Calculated properties

With r2SCAN meta-GGA, we obtain for Ca2NiPtSn4 [Amm2] an interband ε2 (3 eV) of 14 and an interband ε2 (5 eV) of 7.4.
Calculations on Na2Mg2Si5O13 [C2/m] with r2SCAN meta-GGA yield a volume of 11.8 Å³/atom.